{"formula": "monoclinic Ag1 Ba1 N1", "sg": "C2/c, #15", "xc": "DFT (r2SCAN)", "unit-cell volume (36 atoms) [Å³]": 819.8}
{"formula": "rhombohedral Al3 Hf1 Pd4", "sg": "R3̄m, #166", "xc": "DFT (PBEsol)", "cell volume (hexagonal axes, Z = 3) [Å³]": 362.1}
{"formula": "Ta7V", "sg": "R-3m", "xc": "DFT (r2SCAN)", "conventional cell volume (hexagonal axes, 24 atoms) [Å³]": 421.2, "volume per atom [Å³]": 17.55}
{"formula": "monoclinic C4 Mo1 Ta1 Ti2", "sg": "P2/m, #10", "xc": "DFT (r2SCAN)", "unit-cell volume (8 atoms) [Å³]": 83.27}
{"formula": "RbK3Bi8", "sg": "P-4m2", "xc": "DFT (PBE)", "cell volume [Å³]": 455.8, "number of formula units Z": 1, "volume per atom [Å³]": 37.99}
{"formula": "orthorhombic KP (potassium monophosphide)", "sg": "P2₁2₁2₁, #19", "xc": "r2SCAN+rVV10", "unit cell volume (Z = 8) [Å³]": 435.2}
{"formula": "trigonal Mo1 Se3 Te1 Zr1", "sg": "P3m1, #156", "xc": "rev-vdW-DF2", "cell volume (Z = 1) [Å³]": 141.3}
{"formula": "monoclinic O20 Sn7 Zr3", "sg": "P2/m, #10", "xc": "hybrid DFT (HSE06)", "cell volume [Å³]": 367.2, "number of formula units Z": 1, "volume per atom [Å³]": 12.24}
{"formula": "orthorhombic Ni1 O5 Sr1 Y2", "sg": "P2₁2₁2₁, #19", "xc": "r2SCAN+U", "cell volume V [Å³]": 475.9, "number of formula units Z": 4, "volume per atom [Å³]": 13.22}
{"formula": "trigonal Hf1 Mo1 Ti1", "sg": "P3m1, #156", "xc": "DFT (r2SCAN)", "unit cell volume (3 atoms) [Å³]": 53.55}
{"formula": "MgCdS2", "sg": "R3m", "xc": "DFT (r2SCAN)", "unit cell volume (hexagonal axes) [Å³]": 288.1, "number of formula units Z": 3}
{"formula": "V2Ru3Sb", "sg": "P-3m1", "xc": "DFT (PBEsol)", "volume of the conventional unit cell [Å³]": 85.14, "number of atoms in the cell": 6}